Calculations on V2Co3Ga (Cmmm) with r²SCAN yield an energy above hull of 66 meV/atom, a cohesive energy of 4.59 eV/atom, a states at Fermi level of 0.33 per eV per atom, an unenhanced Sommerfeld coefficient of 4.68 mJ/(mol K²) and a density of 8.04 g/cm³.
Calculations on orthorhombic barium metagermanate (BaGeO3) (No. 19) with r²SCAN yield an isochoric heat capacity (50 K) of 27.5 J/(mol K), an isochoric heat capacity (100 K) of 53.0 J/(mol K), an isochoric heat capacity (200 K) of 81.5 J/(mol K), an isochoric heat capacity (298 K) of 97.5 J/(mol K), an isochoric heat capacity (600 K) of 115.5 J/(mol K) and an isochoric heat capacity (1000 K) of 121.0 J/(mol K).
With r²SCAN, we obtain for tetragonal Co-Rh compound Co4Rh (No. 87) an energy above hull of 25 meV/atom, a cohesive energy of 4.86 eV/atom, a states at Fermi level of 0.75 per eV per atom, an unenhanced Sommerfeld coefficient of 8.85 mJ/(mol K²) and a density of 9.66 g/cm³.
With PBEsol+DMFT, we obtain for rhombohedral K4HfTi3S8 (potassium hafnium titanium sulfide) (No. 166) an electronic heat capacity coefficient γ of 50.10 mJ/(mol K²).
With PBEsol+DMFT, we obtain for zinc-blende cobalt mononitride (CoN) an electronic heat capacity coefficient γ of 5.078 mJ/(mol K²).
Calculations on the trigonal Sc-Pd-In compound ScPd2In2 (0001) surface (No. 164) (10.9 Å thick film) with PBEsol+DMFT yield an electronic heat capacity coefficient γ of 3.625 mJ/(mol K²).
Calculations on tetragonal BeCdSi2As4 (No. 82) with r²SCAN, harmonic yield a ratio of the lowest phonon gap's upper edge to its lower (1 if there is no gap) by r2SCAN of 1.42, a zero-point energy by r2SCAN of 44.9 meV per atom and a vibrational entropy at 298 K by r2SCAN of 221.6 J/(mol K).
Calculations on orthorhombic BaCd2O3 (barium cadmium oxide) (No. 59) with r²SCAN+rVV10, harmonic yield a ratio of the lowest phonon gap's upper edge to its lower (1 if there is no gap) by r2SCAN of 1.06, a zero-point energy by r2SCAN of 41.6 meV per atom and a vibrational entropy at 298 K by r2SCAN of 181.2 J/(mol K).